Calculated properties

monoclinic CsBeNbO₄ (P2₁, #4) | r2SCAN meta-GGA | formation energy: -2.74 eV atom⁻¹
orthorhombic Cs₂SbAs₂ (Fmmm, #69) | r2SCAN meta-GGA | formation energy: -0.56 eV atom⁻¹